Computed values

- Nb2VO7 (space group P21/c): r²SCAN+U+rVV10 magnetic moment 0.00 μB per formula unit
- manganese(III) oxide hydroxide (space group C2/c): r²SCAN+U (remark: the magnetic order is undecided) magnetic moment 4.0 μB per formula unit
- YbOs2Si2 (space group I4/mmm): DFT-r2SCAN magnetic moment 0.00 μB/formula unit
- MgZr3 (space group Pm-3m): DFT-r2SCAN net magnetisation per formula unit 0.00 Bohr magnetons
- SnFeH (space group Pmma): rVV10 (remark: another spin order may be lower) magnetic moment per formula unit 1.05 μB
- CoPdNi (space group P3m1): DFT-r2SCAN (remark: another spin order may be lower) magnetic moment 2.98 μB/formula unit
- Ca2AlCrF10 (space group P-1): DFT-r2SCAN (remark: another spin order may be lower) net magnetic moment 3.00 μB/formula unit
- Heusler Ru2FeSi: DFT-r2SCAN total magnetic moment per formula unit 4.1 μB
- CuIn5Se4S4 (space group F-43m): DFT-r2SCAN magnetic moment 0.00 μB/formula unit
- Mg2CdCo2O5 (space group P1): PBE+U net magnetic moment 0.00 μB per formula unit
- HfTi3Ru4 (space group R-3m): DFT-r2SCAN magnetic moment 0.00 μB/formula unit
- silver pertechnetate (space group I-42m): r²SCAN+rVV10 total spin moment 0.00 μB/formula unit
- copper(I) antimonide (space group P21/c): DFT-PBEsol net magnetic moment 0.00 μB/formula unit
- Zn2O (space group P21): DFT-r2SCAN magnetic moment per formula unit 0.00 μB
- orthorhombic MnP (space group Pnma): DFT-r2SCAN magnetic moment per formula unit 0.00 μB
- PbTiO2 (space group I-4m2): r²SCAN+U+rVV10 (remark: the magnetic order is undecided) net magnetic moment 0.37 μB per formula unit
- Tb2NiN (space group P63/mmc): DFT-PBEsol (remark: 4f moments left out) total spin moment 0.00 μB/formula unit
- HfVSn2S8 (space group C2/m): DFT-PBEsol (remark: another spin order may be lower) magnetic moment 0.98 μB/formula unit
- Co4RhNiAl6 (space group Imm2): HSE12s (remark: another spin order may be lower) magnetic moment per formula unit 5.22 μB
- CrRh9Ir2 (space group P4/mmm): DFT-r2SCAN net magnetic moment 1.31 μB per formula unit
- Mn2HF (space group P-4m2): DFT-PBE (remark: another spin order may be lower) magnetic moment 7.53 μB/formula unit
- ScRhFeCd (space group I-4m2): optB86b-vdW (remark: another spin order may be lower) net magnetic moment 1.68 μB/formula unit
- η-carbide-type Zr4Pd2O: DFT-PBEsol total magnetic moment 0.00 μB/formula unit
- ZrIr (space group Pm-3m): RPBE total magnetic moment per formula unit 0.00 μB
- Li2SiS3 (space group Pna21): DFT-r2SCAN magnetic moment 0.00 μB per formula unit
- YBeB (space group P-6m2): DFT-r2SCAN total spin moment per formula unit 0.32 μB
- Cs3ScTe3 (space group P-1): r²SCAN+rVV10 net moment 0.00 μB/formula unit
- FeNi (space group P-6m2): vdW-DF-C09 magnetic moment 3.18 μB/formula unit
- PtIn6Ge2O9 (space group Fm-3m): r²SCAN+rVV10 magnetic moment 0.00 μB/formula unit
- Tl2SnF6 (space group P-3m1): r²SCAN+rVV10 total spin moment 0.00 μB per formula unit
- Zn2Al2O5 (space group P21): DFT-r2SCAN net magnetic moment 0.00 μB/formula unit
- CoPt (space group Pm-3m): PW91 (remark: another spin order may be lower) magnetic moment 2.28 μB/formula unit